SrCaCu (space group Cmcm, #63) by r²SCAN => electrons per atom (filled shells, Cu 3d) 9.9, band centre from the Fermi level (filled shells, Cu 3d) -2.98 eV
TaNb2Pt3 (space group Pmma, #51) by r²SCAN => electrons per atom (filled shells, Ta 5d) 3.9, band centre from the Fermi level (filled shells, Ta 5d) -2.93 eV, electrons per atom (filled shells, Nb 4d) 4.3, band centre from the Fermi level (filled shells, Nb 4d) -2.62 eV, electrons per atom (filled shells, Pt 5d) 8.8, band centre from the Fermi level (filled shells, Pt 5d) -4.30 eV
Pd2PtZn (space group P4/mmm, #123) by r²SCAN => electrons per atom (filled shells, Pd 4d) 9.4, band centre from the Fermi level (filled shells, Pd 4d) -2.82 eV, electrons per atom (filled shells, Pt 5d) 9.1, band centre from the Fermi level (filled shells, Pt 5d) -2.95 eV, electrons per atom (filled shells, Zn 3d) 10, band centre from the Fermi level (filled shells, Zn 3d) -7.09 eV
Sc3RuGa2 (space group P4/mmm) by r²SCAN => electrons per atom (filled shells, Ga 4p) 2.4, band centre from the Fermi level (filled shells, Ga 4p) -2.45 eV
MgTiRhPd (space group F-43m, #216) by r²SCAN => electrons per atom (filled shells, Ti 3d) 2.8, band centre from the Fermi level (filled shells, Ti 3d) -2.53 eV, electrons per atom (filled shells, Rh 4d) 8.6, band centre from the Fermi level (filled shells, Rh 4d) -2.93 eV, electrons per atom (filled shells, Pd 4d) 9.4, band centre from the Fermi level (filled shells, Pd 4d) -4.02 eV
Sr2MgRuO6 (space group R-3, #148) by r²SCAN => electrons per atom (filled shells, Ru 4d) 5.4, band centre from the Fermi level (filled shells, Ru 4d) -5.06 eV, electrons per atom (filled shells, O 2p) 5.1, band centre from the Fermi level (filled shells, O 2p) -2.75 eV
PbGe4Se5 (space group C2/m, #12) by r²SCAN => electrons per atom (filled shells, Se 4p) 4.4, band centre from the valence band top (filled shells, Se 4p) -3.46 eV
BaLaAuTe3 (space group P21/m, #11) by r2SCAN+rVV10 => electrons per atom (filled shells, Ba 5p) 6.0, band centre from the valence band top (filled shells, Ba 5p) -13.55 eV, electrons per atom (filled shells, La 5d) 1.9, electrons per atom (filled shells, La 4f) 0.2, band centre from the valence band top (filled shells, La 4f) -1.46 eV, electrons per atom (filled shells, Au 5d) 9.8
Hf2MoCu (space group Fm-3m, #225) by r²SCAN => electrons per atom (filled shells, Hf 5d) 3.0, band centre from the Fermi level (filled shells, Hf 5d) -2.15 eV, electrons per atom (filled shells, Mo 4d) 5.6, band centre from the Fermi level (filled shells, Mo 4d) -1.61 eV, electrons per atom (filled shells, Cu 3d) 9.6, band centre from the Fermi level (filled shells, Cu 3d) -3.57 eV
Ca2ScAlS5 (space group Cmc21, #36) by r²SCAN => electrons per atom (filled shells, Sc 3d) 1.6, electrons per atom (filled shells, Al 3p) 1.7, electrons per atom (filled shells, S 3p) 5.0, band centre from the valence band top (filled shells, S 3p) -1.94 eV
Y2HfPt4Ga3 (space group P-4m2, #115) by r²SCAN => electrons per atom (filled shells, Y 4d) 1.9, band centre from the Fermi level (filled shells, Y 4d) -2.73 eV, electrons per atom (filled shells, Hf 5d) 3.0, band centre from the Fermi level (filled shells, Hf 5d) -2.97 eV, electrons per atom (filled shells, Pt 5d) 8.9, band centre from the Fermi level (filled shells, Pt 5d) -4.00 eV
TaPdGe (space group Pnma, #62) by r²SCAN => electrons per atom (filled shells, Ta 5d) 4.1, band centre from the Fermi level (filled shells, Ta 5d) -2.57 eV, electrons per atom (filled shells, Pd 4d) 9.2, band centre from the Fermi level (filled shells, Pd 4d) -4.15 eV, electrons per atom (filled shells, Ge 4s) 1.3, band centre from the Fermi level (filled shells, Ge 4s) -10.09 eV
Ti4Rh3Zn (space group P4/mmm, #123) by r²SCAN => electrons per atom (filled shells, Ti 3d) 2.8, band centre from the Fermi level (filled shells, Ti 3d) -2.26 eV, electrons per atom (filled shells, Rh 4d) 8.3, band centre from the Fermi level (filled shells, Rh 4d) -3.43 eV, electrons per atom (filled shells, Zn 3d) 9.9, band centre from the Fermi level (filled shells, Zn 3d) -7.32 eV
SrCaGaSn (space group Amm2, #38) by r²SCAN => electrons per atom (filled shells, Sn 5p) 3.6, band centre from the Fermi level (filled shells, Sn 5p) -1.73 eV
Zr4Nb3 (space group P21/m, #11) by r²SCAN => electrons per atom (filled shells, Zr 4d) 3.1, band centre from the Fermi level (filled shells, Zr 4d) -1.37 eV, electrons per atom (filled shells, Nb 4d) 4.3, band centre from the Fermi level (filled shells, Nb 4d) -1.61 eV
Ni2AuIn (space group I-4m2, #119) by r²SCAN => electrons per atom (filled shells, In 5p) 2.5, band centre from the Fermi level (filled shells, In 5p) -4.12 eV
LaIr2B2 (space group Fddd, #70) by r²SCAN => electrons per atom (filled shells, B 2p) 2.4, band centre from the Fermi level (filled shells, B 2p) -4.44 eV
La2SnSe4 (space group C2/m) by r2SCAN+rVV10 => electrons per atom (filled shells, La 5d) 1.7, electrons per atom (filled shells, La 4f) 0.2, band centre from the valence band top (filled shells, La 4f) -1.53 eV, electrons per atom (filled shells, Sn 5s) 1.9, band centre from the valence band top (filled shells, Sn 5s) -5.39 eV, electrons per atom (filled shells, Sn 5p) 1.6
Sc4Ga2S (space group C2/m) by r²SCAN => electrons per atom (filled shells, S 3p) 4.6, band centre from the Fermi level (filled shells, S 3p) -5.35 eV
Sr2AuP (space group P21/m, #11) by r2SCAN+rVV10 => electrons per atom (filled shells, Au 5d) 9.8, band centre from the valence band top (filled shells, Au 5d) -3.88 eV, electrons per atom (filled shells, P 3p) 4.8, band centre from the valence band top (filled shells, P 3p) -1.21 eV
Ti4HgGaN2 (space group P-6m2) by r²SCAN => electrons per atom (filled shells, Ti 3d) 2.8, band centre from the Fermi level (filled shells, Ti 3d) -2.51 eV, electrons per atom (filled shells, Hg 5d) 9.9, band centre from the Fermi level (filled shells, Hg 5d) -7.76 eV, electrons per atom (filled shells, Ga 4s) 1.2, band centre from the Fermi level (filled shells, Ga 4s) -6.30 eV
BaZnInBi2 (space group C2/m, #12) by r2SCAN+rVV10 => electrons per atom (filled shells, Ba 5p) 6.0, band centre from the Fermi level (filled shells, Ba 5p) -14.51 eV, electrons per atom (filled shells, Zn 3d) 10, band centre from the Fermi level (filled shells, Zn 3d) -7.56 eV, electrons per atom (filled shells, In 5s) 1.4, band centre from the Fermi level (filled shells, In 5s) -5.47 eV
SrIrGe2Si (space group I4mm, #107) by r²SCAN => electrons per atom (filled shells, Si 3p) 2.8, band centre from the Fermi level (filled shells, Si 3p) -3.32 eV
Rb3Sr2PaS6 (space group C2/m, #12) by r2SCAN+rVV10 => electrons per atom (filled shells, Rb 4p) 6.0, band centre from the valence band top (filled shells, Rb 4p) -9.85 eV, electrons per atom (filled shells, Pa 6d) 2.8, electrons per atom (filled shells, Pa 5f) 1.6, band centre from the valence band top (filled shells, Pa 5f) -0.62 eV, electrons per atom (filled shells, S 3p) 5.0
CrFe2Ir3 (space group Cmmm, #65) by r²SCAN => electrons per atom (filled shells, Cr 3d) 4.9, band centre from the Fermi level (filled shells, Cr 3d) -2.44 eV, electrons per atom (filled shells, Fe 3d) 6.5, band centre from the Fermi level (filled shells, Fe 3d) -3.86 eV, electrons per atom (filled shells, Ir 5d) 8.0, band centre from the Fermi level (filled shells, Ir 5d) -3.50 eV
YBiPdSe3 (space group Cmcm, #63) by r2SCAN+rVV10 => electrons per atom (filled shells, Y 4d) 1.9, electrons per atom (filled shells, Bi 6s) 1.9, band centre from the Fermi level (filled shells, Bi 6s) -11.31 eV, electrons per atom (filled shells, Bi 6p) 2.4, electrons per atom (filled shells, Pd 4d) 9.1, band centre from the Fermi level (filled shells, Pd 4d) -3.46 eV
CsGaSnTe3 (space group Cmcm, #63) by r2SCAN+rVV10 => electrons per atom (filled shells, Cs 5p) 6.0, band centre from the Fermi level (filled shells, Cs 5p) -9.38 eV, electrons per atom (filled shells, Ga 4s) 1.2, band centre from the Fermi level (filled shells, Ga 4s) -7.31 eV, electrons per atom (filled shells, Ga 4p) 1.9, electrons per atom (filled shells, Sn 5s) 1.9
Ba2GeF8 (space group C2/m, #12) by r²SCAN => electrons per atom (filled shells, Ba 5p) 5.9, band centre from the valence band top (filled shells, Ba 5p) -8.50 eV, electrons per atom (filled shells, Ge 4s) 0.5, band centre from the valence band top (filled shells, Ge 4s) -6.64 eV, electrons per atom (filled shells, Ge 4p) 0.7, band centre from the valence band top (filled shells, Ge 4p) -4.05 eV
La3Al2Si2 (space group Immm, #71) by r²SCAN => electrons per atom (filled shells, La 5d) 2.2, band centre from the Fermi level (filled shells, La 5d) -1.64 eV, electrons per atom (filled shells, La 4f) 0.1, band centre from the Fermi level (filled shells, La 4f) -1.53 eV, electrons per atom (filled shells, Al 3p) 2.1, band centre from the Fermi level (filled shells, Al 3p) -2.70 eV
Ba4AsP2 (space group I-42d, #122) by r2SCAN+rVV10 => electrons per atom (filled shells, Ba 5p) 6.0, band centre from the Fermi level (filled shells, Ba 5p) -12.78 eV, electrons per atom (filled shells, As 4s) 1.8, band centre from the Fermi level (filled shells, As 4s) -8.79 eV, electrons per atom (filled shells, As 4p) 4.8, band centre from the Fermi level (filled shells, As 4p) -0.76 eV
LiBaMnS3 (space group P21/m) by r²SCAN => electrons per atom (filled shells, Ba 5p) 6.0, band centre from the valence band top (filled shells, Ba 5p) -12.83 eV, electrons per atom (filled shells, Mn 3d) 5.3, band centre from the valence band top (filled shells, Mn 3d) -2.90 eV, electrons per atom (filled shells, S 3p) 5.1, band centre from the valence band top (filled shells, S 3p) -2.43 eV
LaMgIrO6 (space group P312, #149) by r²SCAN => electrons per atom (filled shells, O 2p) 4.8, band centre from the Fermi level (filled shells, O 2p) -2.75 eV